{"formula": "Sc2Cr3Si4 (scandium chromium silicide)", "sg": "P41212, tetragonal", "xc": "DFT-r2SCAN", "remark": "metallic, and in good metals electrons carry most of the heat", "B/G ratio": 1.06, "vl [km s⁻¹]": 7.35, "shear wave velocity [km s⁻¹]": 4.75, "Debye-averaged speed of sound [km s⁻¹]": 5.21, "TD [K]": 637, "glass limit of κ_lat [W m⁻¹ K⁻¹]": 1.6}
{"formula": "Sc4Ge2N", "sg": "I4/mmm, tetragonal", "xc": "DFT-r2SCAN", "remark": "metallic, and in good metals electrons carry most of the heat", "B/G ratio": 1.66, "vl [km s⁻¹]": 6.57, "shear wave velocity [km s⁻¹]": 3.79, "Debye-averaged speed of sound [km s⁻¹]": 4.21, "TD [K]": 476, "glass limit of κ_lat [W m⁻¹ K⁻¹]": 1.1}
{"formula": "Tb-Zn compound TbZn2", "sg": "Imma, orthorhombic", "xc": "DFT-r2SCAN", "remark": "metallic, and in good metals electrons carry most of the heat", "B/G ratio": 1.73, "vl [km s⁻¹]": 3.96, "shear wave velocity [km s⁻¹]": 2.26, "Debye-averaged speed of sound [km s⁻¹]": 2.51, "TD [K]": 276, "glass limit of κ_lat [W m⁻¹ K⁻¹]": 0.65}
{"formula": "Ca2Ir4GeAs3", "sg": "P-4m2", "xc": "DFT-r2SCAN", "remark": "metallic, and in good metals electrons carry most of the heat", "B/G ratio": 2.92, "vl [km s⁻¹]": 4.56, "shear wave velocity [km s⁻¹]": 2.21, "Debye-averaged speed of sound [km s⁻¹]": 2.48, "TD [K]": 283, "glass limit of κ_lat [W m⁻¹ K⁻¹]": 0.73}
{"formula": "La-Cu-Au-Al compound La2CuAu4Al3", "sg": "P-4m2, tetragonal", "xc": "DFT-r2SCAN", "remark": "metallic, and in good metals electrons carry most of the heat", "B/G ratio": 3.95, "vl [km s⁻¹]": 3.74, "shear wave velocity [km s⁻¹]": 1.63, "Debye-averaged speed of sound [km s⁻¹]": 1.84, "TD [K]": 199, "glass limit of κ_lat [W m⁻¹ K⁻¹]": 0.52}
{"formula": "C6H10CoN2O8", "sg": "C2/c, monoclinic", "xc": "r²SCAN+U+rVV10", "B/G ratio": 3.25, "vl [km s⁻¹]": 4.80, "shear wave velocity [km s⁻¹]": 2.24, "Debye-averaged speed of sound [km s⁻¹]": 2.53, "TD [K]": 360, "glass limit of κ_lat [W m⁻¹ K⁻¹]": 1.2}
{"formula": "ScCuAg2", "sg": "I-4m2", "xc": "DFT-r2SCAN", "remark": "metallic, and in good metals electrons carry most of the heat", "B/G ratio": 2.77, "vl [km s⁻¹]": 4.40, "shear wave velocity [km s⁻¹]": 2.17, "Debye-averaged speed of sound [km s⁻¹]": 2.44, "TD [K]": 284, "glass limit of κ_lat [W m⁻¹ K⁻¹]": 0.74}
{"formula": "KPN2", "sg": "I-42d, tetragonal", "xc": "DFT-r2SCAN", "B/G ratio": 2.27, "vl [km s⁻¹]": 8.53, "shear wave velocity [km s⁻¹]": 4.49, "Debye-averaged speed of sound [km s⁻¹]": 5.02, "TD [K]": 646, "glass limit of κ_lat [W m⁻¹ K⁻¹]": 1.8}
{"formula": "TiPdAl2", "sg": "P4/mmm", "xc": "DFT-r2SCAN", "remark": "metallic, and in good metals electrons carry most of the heat", "B/G ratio": 1.99, "vl [km s⁻¹]": 6.45, "shear wave velocity [km s⁻¹]": 3.53, "Debye-averaged speed of sound [km s⁻¹]": 3.94, "TD [K]": 474, "glass limit of κ_lat [W m⁻¹ K⁻¹]": 1.2}
{"formula": "Ca2Zn2Ge (calcium zinc germanide)", "sg": "C2/m, monoclinic", "xc": "DFT-r2SCAN", "remark": "metallic, and in good metals electrons carry most of the heat", "B/G ratio": 1.49, "vl [km s⁻¹]": 4.69, "shear wave velocity [km s⁻¹]": 2.79, "Debye-averaged speed of sound [km s⁻¹]": 3.09, "TD [K]": 326, "glass limit of κ_lat [W m⁻¹ K⁻¹]": 0.72}
{"formula": "Y2Ti4O11", "sg": "C2/c", "xc": "DFT-r2SCAN", "B/G ratio": 2.24, "vl [km s⁻¹]": 7.15, "shear wave velocity [km s⁻¹]": 3.79, "Debye-averaged speed of sound [km s⁻¹]": 4.23, "TD [K]": 556, "glass limit of κ_lat [W m⁻¹ K⁻¹]": 1.6}
{"formula": "ordered AgAlTe0.5Se1.5", "sg": "C2, monoclinic", "xc": "r²SCAN+rVV10", "B/G ratio": 3.55, "vl [km s⁻¹]": 3.93, "shear wave velocity [km s⁻¹]": 1.78, "Debye-averaged speed of sound [km s⁻¹]": 2.00, "TD [K]": 202, "glass limit of κ_lat [W m⁻¹ K⁻¹]": 0.48}
{"formula": "Co-Ni compound CoNi", "sg": "Pmmn, orthorhombic", "xc": "DFT-r2SCAN", "remark": "metallic, and in good metals electrons carry most of the heat", "B/G ratio": 2.36, "vl [km s⁻¹]": 6.19, "Debye-averaged speed of sound [km s⁻¹]": 3.60, "glass limit of κ_lat [W m⁻¹ K⁻¹]": 1.5}
{"formula": "DyPdSb (dysprosium palladium antimonide)", "sg": "P63mc, hexagonal", "xc": "DFT-r2SCAN", "remark": "metallic, and in good metals electrons carry most of the heat", "B/G ratio": 2.09, "vl [km s⁻¹]": 4.00, "shear wave velocity [km s⁻¹]": 2.16, "Debye-averaged speed of sound [km s⁻¹]": 2.41, "TD [K]": 255, "glass limit of κ_lat [W m⁻¹ K⁻¹]": 0.58}
{"formula": "Sc2AuSi2 (scandium gold silicide)", "sg": "P4/mbm, tetragonal", "xc": "DFT-r2SCAN", "remark": "metallic, and in good metals electrons carry most of the heat", "B/G ratio": 1.66, "vl [km s⁻¹]": 5.69, "shear wave velocity [km s⁻¹]": 3.29, "Debye-averaged speed of sound [km s⁻¹]": 3.65, "TD [K]": 419, "glass limit of κ_lat [W m⁻¹ K⁻¹]": 1.0}
{"formula": "YPd4As2", "sg": "P42/mnm", "xc": "DFT-r2SCAN", "remark": "metallic, and in good metals electrons carry most of the heat", "B/G ratio": 3.82, "vl [km s⁻¹]": 4.59, "shear wave velocity [km s⁻¹]": 2.02, "Debye-averaged speed of sound [km s⁻¹]": 2.28, "TD [K]": 264, "glass limit of κ_lat [W m⁻¹ K⁻¹]": 0.72}
{"formula": "LiAg3Ru2O6", "sg": "C2/m", "xc": "DFT-r2SCAN", "B/G ratio": 3.35, "vl [km s⁻¹]": 4.89, "shear wave velocity [km s⁻¹]": 2.26, "Debye-averaged speed of sound [km s⁻¹]": 2.55, "TD [K]": 329, "glass limit of κ_lat [W m⁻¹ K⁻¹]": 0.99}
{"formula": "Ba-Pd-Sn-Bi compound BaPd2SnBi", "sg": "P21/m, monoclinic", "xc": "r²SCAN+rVV10", "remark": "metallic, and in good metals electrons carry most of the heat", "B/G ratio": 4.54, "vl [km s⁻¹]": 3.31, "shear wave velocity [km s⁻¹]": 1.37, "Debye-averaged speed of sound [km s⁻¹]": 1.54, "TD [K]": 157, "glass limit of κ_lat [W m⁻¹ K⁻¹]": 0.39}
{"formula": "CrFe2GaN (chromium iron gallium nitride)", "sg": "C2/m, monoclinic", "xc": "DFT-r2SCAN", "remark": "metallic, and in good metals electrons carry most of the heat", "B/G ratio": 1.72, "vl [km s⁻¹]": 5.92, "shear wave velocity [km s⁻¹]": 3.39, "Debye-averaged speed of sound [km s⁻¹]": 3.77, "TD [K]": 495, "glass limit of κ_lat [W m⁻¹ K⁻¹]": 1.4}
{"formula": "TiPtGa", "sg": "P63/mmc", "xc": "DFT-r2SCAN", "remark": "metallic, and in good metals electrons carry most of the heat", "B/G ratio": 2.87, "vl [km s⁻¹]": 4.69, "shear wave velocity [km s⁻¹]": 2.29, "Debye-averaged speed of sound [km s⁻¹]": 2.57, "TD [K]": 309, "glass limit of κ_lat [W m⁻¹ K⁻¹]": 0.84}
{"formula": "CaLaPdSi3 (calcium lanthanum palladium silicide)", "sg": "Fmmm, orthorhombic", "xc": "DFT-r2SCAN", "remark": "metallic, and in good metals electrons carry most of the heat", "B/G ratio": 1.60, "vl [km s⁻¹]": 5.79, "shear wave velocity [km s⁻¹]": 3.38, "Debye-averaged speed of sound [km s⁻¹]": 3.75, "TD [K]": 402, "glass limit of κ_lat [W m⁻¹ K⁻¹]": 0.90}
{"formula": "Gd-Mg-Au compound GdMgAu", "sg": "P-62m, hexagonal", "xc": "DFT-r2SCAN", "remark": "metallic, and in good metals electrons carry most of the heat", "B/G ratio": 3.26, "vl [km s⁻¹]": 3.38, "shear wave velocity [km s⁻¹]": 1.58, "Debye-averaged speed of sound [km s⁻¹]": 1.77, "TD [K]": 186, "glass limit of κ_lat [W m⁻¹ K⁻¹]": 0.45}
{"formula": "Ca-Au-Zn compound CaAuZn11", "sg": "C2/m, monoclinic", "xc": "DFT-r2SCAN", "remark": "metallic, and in good metals electrons carry most of the heat", "B/G ratio": 2.37, "vl [km s⁻¹]": 4.17, "shear wave velocity [km s⁻¹]": 2.17, "Debye-averaged speed of sound [km s⁻¹]": 2.42, "TD [K]": 288, "glass limit of κ_lat [W m⁻¹ K⁻¹]": 0.75}
{"formula": "Sr2Ni3PtGe4", "sg": "P-4m2", "xc": "DFT-r2SCAN", "remark": "metallic, and in good metals electrons carry most of the heat", "B/G ratio": 2.35, "vl [km s⁻¹]": 4.39, "shear wave velocity [km s⁻¹]": 2.29, "Debye-averaged speed of sound [km s⁻¹]": 2.56, "TD [K]": 292, "glass limit of κ_lat [W m⁻¹ K⁻¹]": 0.73}